Calculated properties

formula & symmetry & functional & result \\
\hline
monoclinic Ru2Ir2Co5Pt & #12 & MACE-MPA-0 (machine-learned potential) & cell volume V (20 atoms) 259.8 Å³; volume per atom 12.99 Å³ \\
spinel zinc indate & - & GGA-PBEsol & unit cell volume 713.1 Å³; number of formula units Z 8 \\
tetragonal BaRe2C2 & #139 & r²SCAN & volume of the conventional unit cell 178.9 Å³; number of atoms in the cell 10; volume per atom 17.89 Å³ \\
hexagonal TiMo2ReTe8 & #187 & DFT-LDA & unit cell volume (12 atoms) 292.4 Å³ \\
Mg4Pd3Zn & R-3m & GGA-PBEsol & cell volume V (hexagonal axes) 381.2 Å³; number of atoms in the cell 24; volume per atom 15.88 Å³ \\
monoclinic SnSi4Ge11 & #6 & GGA-PBE & conventional cell volume 380.0 Å³; number of formula units Z 1; volume per atom 23.75 Å³ \\
triclinic Zr3PtS4Se2Te2 & #1 & r2SCAN+D3(BJ) & conventional cell volume 296.4 Å³; number of atoms in the cell 12 \\
CeRu2Si2 & I4/mmm & PET-OMat-S (machine-learned potential) & volume of the conventional unit cell 171.4 Å³; number of formula units Z 2; volume per atom 17.14 Å³ \\
trigonal SiGe & #164 & r²SCAN & volume of the conventional unit cell 170.3 Å³; number of atoms in the cell 8 \\
tetragonal InAl2NAs2 & #119 & GGA-PBEsol & unit cell volume (Z = 2) 227.6 Å³ \\
KWF7 & R3m & GGA-PBE & volume of the unit cell (hexagonal axes) 744.7 Å³; number of atoms in the cell 27 \\
orthorhombic Ba2IrGa & #62 & r²SCAN & unit cell volume 508.5 Å³; number of formula units Z 4; volume per atom 31.78 Å³ \\
tetragonal K2MgCd3Bi4 & #115 & r²SCAN & conventional cell volume 324.7 Å³; number of formula units Z 1; volume per atom 32.47 Å³ \\
orthorhombic Sc2Hf3Zr3N8 & #69 & PET-OMat-S (machine-learned potential) & cell volume 753.8 Å³; number of formula units Z 4; volume per atom 11.78 Å³ \\
tetragonal In4PAsBi2 & #111 & GGA-PBEsol & volume of the conventional unit cell 255.7 Å³; number of formula units Z 1; volume per atom 31.96 Å³ \\
YPt2Zn3 & Cmmm & MACE-MPA-0 (machine-learned potential) & unit-cell volume (Z = 2) 209.1 Å³ \\
orthorhombic VNiPt & #63 & r²SCAN & conventional cell volume (Z = 4) 154.4 Å³ \\
orthorhombic CsPbBr3 (caesium lead bromide) & #63 & HSEsol & unit cell volume (20 atoms) 765.2 Å³ \\
orthorhombic CuTe5 & #63 & r2SCAN+rVV10 & cell volume V 686.9 Å³; number of formula units Z 4 \\
orthorhombic V6Si5 & #72 & GGA-PBEsol & unit cell volume (Z = 4) 559.2 Å³ \\
hexagonal AuSe2 & #194 & GGA-PBEsol & unit-cell volume (6 atoms) 142.8 Å³ \\
tetragonal ZrNb2N & #129 & HSE & unit-cell volume 121.7 Å³; number of formula units Z 2 \\
monoclinic Ag2Al5 & #12 & r²SCAN & unit cell volume 231.3 Å³; number of formula units Z 2 \\
hexagonal Zn3Ag & #187 & HISS & conventional cell volume (4 atoms) 61.71 Å³ \\
monoclinic PdCd2Al & #6 & MACE-MPA-0 (machine-learned potential) & cell volume 154.7 Å³; number of atoms in the cell 8 \\
Li2GeO3 & Cmc21 & GGA-PBEsol & unit-cell volume (24 atoms) 254.9 Å³; volume per atom 10.62 Å³ \\
rhombohedral Fr4HgBi2 & #166 & r2SCAN+rVV10 & unit cell volume (hexagonal axes) 1211 Å³; number of formula units Z 3 \\
VTaSe4 & P2/c & GGA-PBEsol & cell volume V (Z = 2) 240.9 Å³ \\
Ga2TeS & P4/mmm & PET-OMAD-S (machine-learned potential) & unit cell volume 85.04 Å³; number of atoms in the cell 4; volume per atom 21.26 Å³ \\
monoclinic YSb3S6 & #11 & r2SCAN+rVV10 & volume of the conventional unit cell (Z = 2) 472.2 Å³ \\
tetragonal HfNbSi2As2 & #99 & r2SCAN+SOC & cell volume V 101.3 Å³; number of atoms in the cell 6; volume per atom 16.88 Å³ \\
tetragonal SnSb2Te4 & #119 & GGA-PBE & unit cell volume 480.7 Å³; number of atoms in the cell 14; volume per atom 34.34 Å³ \\